MgCu6Al2 (space group C2/c, monoclinic) was studied in r²SCAN, where its plasma frequency equals 6.59 eV, its vF,rms equals 9.33 ×10⁵ m/s, its electrical resistivity times electron MFP equals 11.0 ×10⁻¹⁶ Ω m², its minimum plasma energy ħω_p equals 6.09 eV, its largest principal plasma frequency equals 6.94 eV and its best-axis ρλ equals 9.74 ×10⁻¹⁶ Ω m².
Within r²SCAN, orthorhombic MnCoSi is found to have a plasma frequency of 2.99 eV, a vF,rms of 4.29 ×10⁵ m/s, an electrical resistivity times electron MFP of 29.2 ×10⁻¹⁶ Ω m², a minimum plasma energy ħω_p of 2.79 eV, a largest principal plasma frequency of 3.13 eV and a best-axis ρλ of 26.2 ×10⁻¹⁶ Ω m².
Within r²SCAN, La8CoIrPt2 (space group P2/m, monoclinic) is found to have a plasma frequency of 2.46 eV, a vF,rms of 3.32 ×10⁵ m/s, an electrical resistivity times electron MFP of 29.1 ×10⁻¹⁶ Ω m², a minimum plasma energy ħω_p of 2.07 eV, a largest principal plasma frequency of 3.07 eV and a best-axis ρλ of 19.2 ×10⁻¹⁶ Ω m².
Sc3MgCu8 (space group P3m1, trigonal) was studied in r²SCAN, where its plasma frequency equals 3.31 eV, its vF,rms equals 3.33 ×10⁵ m/s, its electrical resistivity times electron MFP equals 15.7 ×10⁻¹⁶ Ω m², its minimum plasma energy ħω_p equals 2.91 eV, its largest principal plasma frequency equals 3.50 eV and its best-axis ρλ equals 14.5 ×10⁻¹⁶ Ω m².
Cu8AuSe6 (space group R-3, rhombohedral) was studied in r²SCAN, where its plasma frequency equals 2.37 eV, its vF,rms equals 2.95 ×10⁵ m/s, its electrical resistivity times electron MFP equals 28.4 ×10⁻¹⁶ Ω m², its minimum plasma energy ħω_p equals 1.56 eV, its largest principal plasma frequency equals 2.68 eV and its best-axis ρλ equals 22.7 ×10⁻¹⁶ Ω m².
Within r²SCAN, CaAuInGa (space group C2/m, monoclinic) is found to have a plasma frequency of 4.40 eV, a vF,rms of 7.49 ×10⁵ m/s, an electrical resistivity times electron MFP of 20.5 ×10⁻¹⁶ Ω m², a minimum plasma energy ħω_p of 3.71 eV, a largest principal plasma frequency of 5.13 eV and a best-axis ρλ of 15.4 ×10⁻¹⁶ Ω m².
CoRuIr (space group Imm2, orthorhombic) was studied in r²SCAN, where its plasma frequency equals 6.86 eV, its vF,rms equals 4.77 ×10⁵ m/s, its electrical resistivity times electron MFP equals 5.35 ×10⁻¹⁶ Ω m², its minimum plasma energy ħω_p equals 6.52 eV, its largest principal plasma frequency equals 7.33 eV and its best-axis ρλ equals 4.63 ×10⁻¹⁶ Ω m².
Within r²SCAN, CsCl-type nickel beryllide is found to have a plasma frequency of 6.59 eV, a vF,rms of 4.91 ×10⁵ m/s and an electrical resistivity times electron MFP of 7.48 ×10⁻¹⁶ Ω m².
Within r²SCAN, Ta2NiAl (space group P4mm, tetragonal) is found to have a plasma frequency of 4.47 eV, a vF,rms of 4.55 ×10⁵ m/s, an electrical resistivity times electron MFP of 11.9 ×10⁻¹⁶ Ω m², a minimum plasma energy ħω_p of 3.71 eV, a largest principal plasma frequency of 4.80 eV and a best-axis ρλ of 10.3 ×10⁻¹⁶ Ω m².
BaLaN4 (space group C2, monoclinic) was studied in r²SCAN, where its plasma frequency equals 4.58 eV, its vF,rms equals 5.01 ×10⁵ m/s, its electrical resistivity times electron MFP equals 12.2 ×10⁻¹⁶ Ω m², its minimum plasma energy ħω_p equals 2.50 eV, its largest principal plasma frequency equals 5.33 eV and its best-axis ρλ equals 8.89 ×10⁻¹⁶ Ω m².
BaAu2Zn2 (space group P4/nmm, tetragonal) was studied in r²SCAN, where its plasma frequency equals 4.53 eV, its vF,rms equals 6.54 ×10⁵ m/s, its electrical resistivity times electron MFP equals 16.8 ×10⁻¹⁶ Ω m², its minimum plasma energy ħω_p equals 3.68 eV, its largest principal plasma frequency equals 4.90 eV and its best-axis ρλ equals 14.4 ×10⁻¹⁶ Ω m².
SrCoRuAs2 (space group I-4m2) was studied in r²SCAN, where its plasma frequency equals 3.20 eV, its vF,rms equals 4.30 ×10⁵ m/s, its electrical resistivity times electron MFP equals 22.3 ×10⁻¹⁶ Ω m², its minimum plasma energy ħω_p equals 2.15 eV, its largest principal plasma frequency equals 3.62 eV and its best-axis ρλ equals 18.4 ×10⁻¹⁶ Ω m².
SrMgPt2Al2 (space group P-3m1, trigonal) was studied in r²SCAN, where its plasma frequency equals 5.71 eV, its vF,rms equals 7.66 ×10⁵ m/s, its electrical resistivity times electron MFP equals 12.4 ×10⁻¹⁶ Ω m², its minimum plasma energy ħω_p equals 2.83 eV, its largest principal plasma frequency equals 6.70 eV and its best-axis ρλ equals 9.35 ×10⁻¹⁶ Ω m².
Within r2SCAN+rVV10, La6SnSb2Te3 (space group C2/m, monoclinic) is found to have a plasma frequency of 3.28 eV, a vF,rms of 6.33 ×10⁵ m/s, an electrical resistivity times electron MFP of 29.6 ×10⁻¹⁶ Ω m², a minimum plasma energy ħω_p of 3.22 eV, a largest principal plasma frequency of 3.32 eV and a best-axis ρλ of 28.9 ×10⁻¹⁶ Ω m².
V2WCr (space group F-43m, cubic) was studied in r²SCAN, where its plasma frequency equals 7.11 eV, its vF,rms equals 5.03 ×10⁵ m/s and its electrical resistivity times electron MFP equals 5.67 ×10⁻¹⁶ Ω m².
Fe2CoInN (space group P4/mmm) was studied in r²SCAN, where its plasma frequency equals 3.29 eV, its vF,rms equals 3.34 ×10⁵ m/s, its electrical resistivity times electron MFP equals 18.1 ×10⁻¹⁶ Ω m², its minimum plasma energy ħω_p equals 2.85 eV, its largest principal plasma frequency equals 3.50 eV and its best-axis ρλ equals 15.4 ×10⁻¹⁶ Ω m².
Ca2CoSi2 (space group C2/m) was studied in r²SCAN, where its plasma frequency equals 1.94 eV, its vF,rms equals 2.51 ×10⁵ m/s, its electrical resistivity times electron MFP equals 35.3 ×10⁻¹⁶ Ω m², its minimum plasma energy ħω_p equals 1.53 eV, its largest principal plasma frequency equals 2.43 eV and its best-axis ρλ equals 23.4 ×10⁻¹⁶ Ω m².
Within r²SCAN, Ca3Pt2Ga3 (space group Cmcm) is found to have a plasma frequency of 3.14 eV, a vF,rms of 3.95 ×10⁵ m/s, an electrical resistivity times electron MFP of 21.2 ×10⁻¹⁶ Ω m², a minimum plasma energy ħω_p of 1.56 eV, a largest principal plasma frequency of 3.89 eV and a best-axis ρλ of 14.6 ×10⁻¹⁶ Ω m².
AgIBr5 (space group P-1) was studied in r2SCAN+rVV10, where its plasma frequency equals 0.46 eV, its vF,rms equals 1.61 ×10⁵ m/s, its electrical resistivity times electron MFP equals 420 ×10⁻¹⁶ Ω m², its minimum plasma energy ħω_p equals 0.13 eV, its largest principal plasma frequency equals 0.76 eV and its best-axis ρλ equals 159 ×10⁻¹⁶ Ω m².
Within r²SCAN, Y2CoPt3Si4 (space group P-4m2, tetragonal) is found to have a plasma frequency of 3.12 eV, a vF,rms of 4.16 ×10⁵ m/s, an electrical resistivity times electron MFP of 23.2 ×10⁻¹⁶ Ω m², a minimum plasma energy ħω_p of 2.66 eV, a largest principal plasma frequency of 3.32 eV and a best-axis ρλ of 21.1 ×10⁻¹⁶ Ω m².
Within r²SCAN, Ba4CaSb3O12 (space group Im-3m, cubic) is found to have a plasma frequency of 2.10 eV, a vF,rms of 5.03 ×10⁵ m/s and an electrical resistivity times electron MFP of 56.3 ×10⁻¹⁶ Ω m².
CaLa2ScSe4 (space group P2/m, monoclinic) was studied in r2SCAN+rVV10, where its plasma frequency equals 3.97 eV, its vF,rms equals 5.56 ×10⁵ m/s, its electrical resistivity times electron MFP equals 18.4 ×10⁻¹⁶ Ω m², its minimum plasma energy ħω_p equals 3.83 eV, its largest principal plasma frequency equals 4.06 eV and its best-axis ρλ equals 17.9 ×10⁻¹⁶ Ω m².
La5Ga2Sn (space group I4/mcm, tetragonal) was studied in r²SCAN, where its plasma frequency equals 1.63 eV, its vF,rms equals 2.29 ×10⁵ m/s, its electrical resistivity times electron MFP equals 44.9 ×10⁻¹⁶ Ω m², its minimum plasma energy ħω_p equals 1.48 eV, its largest principal plasma frequency equals 1.90 eV and its best-axis ρλ equals 33.7 ×10⁻¹⁶ Ω m².
Mg6AgIn2 (space group C2/m) was studied in r²SCAN, where its plasma frequency equals 6.70 eV, its vF,rms equals 10.1 ×10⁵ m/s, its electrical resistivity times electron MFP equals 11.8 ×10⁻¹⁶ Ω m², its minimum plasma energy ħω_p equals 6.27 eV, its largest principal plasma frequency equals 6.95 eV and its best-axis ρλ equals 11.2 ×10⁻¹⁶ Ω m².